{"compound": "N5TaW2", "space_group": "Pca2_1, No. 29", "method": "r²SCAN", "unit cell volume (32 atoms) [Å³]": 337.9}
{"compound": "Bi2Ga4PSb", "space_group": "I-42m, No. 121", "method": "GGA-PBE", "unit cell volume [Å³]": 464.7, "number of formula units Z": 2}
{"compound": "PtZn4", "space_group": "I4/m, No. 87", "method": "r²SCAN", "unit cell volume [Å³]": 139.8, "number of atoms in the cell": 10, "volume per atom [Å³]": 13.98}
{"compound": "MnP-type molybdenum monoarsenide", "method": "r²SCAN", "unit cell volume [Å³]": 130.2, "number of formula units Z": 4, "volume per atom [Å³]": 16.27}
{"compound": "Hg2PbS2Se", "space_group": "C2, No. 5", "method": "r2SCAN+rVV10", "unit cell volume [Å³]": 312.2, "number of formula units Z": 2}
{"compound": "NiPtSi2Ti2", "space_group": "Pmn2_1, No. 31", "method": "BLYP", "unit cell volume [Å³]": 178.5, "number of formula units Z": 2, "volume per atom [Å³]": 14.87}
{"compound": "F5NiRb2", "space_group": "P4/mmm, No. 123", "method": "r2SCAN+U", "unit cell volume (8 atoms) [Å³]": 143.9, "volume per atom [Å³]": 17.99}
{"compound": "NbSbO5", "space_group": "Cmc21", "method": "GGA-PBEsol", "unit cell volume [Å³]": 398.1, "number of formula units Z": 4, "volume per atom [Å³]": 14.22}
{"compound": "Al22Co7O40", "space_group": "C2, No. 5", "method": "r²SCAN", "unit cell volume [Å³]": 1310, "number of formula units Z": 2, "volume per atom [Å³]": 9.490}
{"compound": "MoNb4Ta", "space_group": "P-3m1, No. 164", "method": "HSE", "unit cell volume (6 atoms) [Å³]": 104.4}
{"compound": "Ti3O5", "space_group": "Immm", "method": "r2SCAN+rVV10", "unit cell volume [Å³]": 169.9, "number of formula units Z": 2, "volume per atom [Å³]": 10.62}
{"compound": "F6NiV", "space_group": "R-3, No. 148", "method": "SevenNet-l3i5 (machine-learned potential)", "remark": "not the ground state", "unit cell volume (hexagonal axes, 24 atoms) [Å³]": 328.5}
{"compound": "BaRu2O5", "space_group": "P-6m2", "method": "r²SCAN", "unit cell volume (64 atoms) [Å³]": 815.4}
{"compound": "CdZnBe2Te4", "space_group": "I-4", "method": "r2SCAN+rVV10", "unit cell volume [Å³]": 424.5, "number of formula units Z": 2}
{"compound": "BiISe2Sr4", "space_group": "I4/mmm, No. 139", "method": "HSEsol", "unit cell volume [Å³]": 547.0, "number of atoms in the cell": 16}
{"compound": "Cu2HgSe2SiTe2", "space_group": "Fmm2, No. 42", "method": "r²SCAN", "unit cell volume [Å³]": 808.9, "number of formula units Z": 4}
{"compound": "Ru2FeSn", "space_group": "Fm-3m", "method": "r²SCAN", "unit cell volume (16 atoms) [Å³]": 236.5}
{"compound": "InGa2N3", "space_group": "P63mc", "method": "r²SCAN", "unit cell volume (12 atoms) [Å³]": 153.5}
{"compound": "Rb2IBr", "space_group": "P4/mmm", "method": "GGA-PBE", "unit cell volume [Å³]": 164.4, "number of atoms in the cell": 4}
{"compound": "BeTi(PO4)2", "space_group": "C2", "method": "r²SCAN", "unit cell volume (24 atoms) [Å³]": 332.9, "volume per atom [Å³]": 13.87}
{"compound": "BaFeNiO8P2", "space_group": "R3, No. 146", "method": "r²SCAN", "unit cell volume (hexagonal axes, Z = 3) [Å³]": 472.8}
{"compound": "FeOCl-type titanium nitride bromide", "method": "rev-vdW-DF2", "unit cell volume (6 atoms) [Å³]": 110.6}
{"compound": "Rb2Cu2HfTe4", "space_group": "C222", "method": "GGA-PBEsol", "unit cell volume (18 atoms) [Å³]": 548.8, "volume per atom [Å³]": 30.49}
{"compound": "SrYSi2", "space_group": "Amm2", "method": "DFT-LDA", "unit cell volume (Z = 2) [Å³]": 184.5}